HSE run on Y3Ta7O22 (P-31c) finished: net magnetisation = 0.00 μB per formula unit
r²SCAN run on Li3O4RbTi (I4/m, tetragonal) finished: net magnetic moment = 0.00 μB per formula unit